Simulation summary

We ran r2SCAN with HSE06 band edges on Si_Mg in Ca1 Mg3 N4 Si1 [I4₁/a, no. 88] (frac. coords [0.03, 0.09, 0.56], Wyckoff symbol 16f) (remark: further charges may be stable) and found that its unpaired electrons (charge +2) is 0.00, its unpaired electrons (charge +1) is 1 and its unpaired electrons (charge 0) is 0.00.

We ran r2SCAN with HSE06 band edges on interstitial O in BeO [P42/mnm] and found that its unpaired electrons (charge +1) is 1, its unpaired electrons (charge 0) is 0.00, its unpaired electrons (charge -1) is 1 and its unpaired electrons (charge -2) is 0.00.

When N_O in Ba4 O10 Pt1 Ti2 [Cmce, no. 64] (16g (0.23, 0.11, 0.96)) is calculated with r2SCAN with HSE06 band edges, the unpaired electrons (charge +1) is 2, the unpaired electrons (charge 0) is 1 and the unpaired electrons (charge -1) is 0.00.

We ran r2SCAN with HSE06 band edges on F_O in gurimite (barium orthovanadate) (Wyckoff site 6c, atomic coordinates 0, 0, 0.33) (remark: further charges may be stable) and found that its unpaired electrons (charge +1) is 0.00 and its unpaired electrons (charge 0) is 1.

When Pbᵢ in lead bromide iodide [Pnma, no. 62] is calculated with r2SCAN+rVV10 with HSE06 band edges (remark: further charges may be stable), the unpaired electrons (charge +4) is 0.00, the unpaired electrons (charge +3) is 1, the unpaired electrons (charge +2) is 0.00 and the unpaired electrons (charge 0) is 0.00.

We ran r2SCAN with HSE06 band edges on Sᵢ in tetragonal silicon disulfide [I4̄2d, no. 122] and found that its unpaired electrons (charge +2) is 0.00, its unpaired electrons (charge +1) is 1, its unpaired electrons (charge 0) is 0.00 and its unpaired electrons (charge -2) is 0.00.

When Oᵢ in Ag1 La3 O6 [P2/m, no. 10] is calculated with r2SCAN with HSE06 band edges, the unpaired electrons (charge +2) is 0.00, the unpaired electrons (charge +1) is 1, the unpaired electrons (charge 0) is 0.00, the unpaired electrons (charge -1) is 1 and the unpaired electrons (charge -2) is 0.00.

We ran r2SCAN with HSE06 band edges on a vanadium interstitial in zircon-type lutetium orthovanadate [I4₁/amd, no. 141] and found that its unpaired electrons (charge +5) is 0.00, its unpaired electrons (charge +4) is 1, its unpaired electrons (charge +3) is 2, its unpaired electrons (charge +2) is 3 and its unpaired electrons (charge +1) is 2.

When V_In in In2 Mo1 O6 [P4₂/mnm, no. 136] is calculated with r2SCAN with HSE06 band edges, the unpaired electrons (charge +2) is 1, the unpaired electrons (charge +1) is 0.00, the unpaired electrons (charge 0) is 1, the unpaired electrons (charge -1) is 0.00 and the unpaired electrons (charge -3) is 0.00.

When Al on Si's site in BaSiO3 [P212121] is calculated with r2SCAN with HSE06 band edges, the unpaired electrons (charge +1) is 0.00, the unpaired electrons (charge 0) is 1 and the unpaired electrons (charge -1) is 0.00.

When Mo_Si in disilicon dinitride oxide [Cmc2₁, no. 36] is calculated with r2SCAN with HSE06 band edges (remark: further charges may be stable), the unpaired electrons (charge +2) is 0.00, the unpaired electrons (charge +1) is 1, the unpaired electrons (charge 0) is 2, the unpaired electrons (charge -2) is 2 and the unpaired electrons (charge -3) is 1.

We ran r2SCAN with HSE06 band edges on Biᵢ in Bi2 Ca1 O4 [C2/m, no. 12] (remark: further charges may be stable) and found that its unpaired electrons (charge +3) is 0.00, its unpaired electrons (charge -1) is 0.00, its unpaired electrons (charge -2) is 1 and its unpaired electrons (charge -3) is 0.00.

When Cr_Ge in germanium-I is calculated with r2SCAN with HSE06 band edges (remark: further charges may be stable), the unpaired electrons (charge 0) is 2 and the unpaired electrons (charge -1) is 3.

We ran r2SCAN with HSE06 band edges on V_Ag in Ag2 F6 Se1 [P4₂/mnm, no. 136] (remark: further charges may be stable; By its imaginary polar vibration the perfect crystal would distort at 0 K, and these numbers are for the undistorted form; Its formation energy is below zero at every Fermi level, so either the crystal takes up this defect in bulk, or a competing phase that would limit it isn't listed) and found that its unpaired electrons (charge 0) is 1 and its unpaired electrons (charge -1) is 0.00.

We ran r2SCAN with HSE06 band edges on S on Zn's site in CdZn2S3 [Cc] (site 4a at 0.0 0.25 0.5) and found that its unpaired electrons (charge +2) is 0.00, its unpaired electrons (charge +1) is 1, its unpaired electrons (charge 0) is 0.00, its unpaired electrons (charge -1) is 1 and its unpaired electrons (charge -2) is 0.00.

We ran r2SCAN with HSE06 band edges on Liᵢ in beta-aluminum trifluoride and found that its unpaired electrons (charge +1) is 0.00 and its unpaired electrons (charge 0) is 1.